Crystal	Space group	Method	Remark	Result
LaNiAl₄Ge₂	No. 166	DFT (r2SCAN)	-	volume 19.5 Å³/atom
V2RhPt5	Amm2	DFT (r2SCAN)	metallic, and in good metals electrons carry most of the heat	bulk over shear modulus 2.91; longitudinal sound speed 4.72 km/s; transverse sound speed 2.29 km/s; mean sound speed 2.57 km/s; Debye temperature 314 K; minimum lattice thermal conductivity 0.87 W/(m K)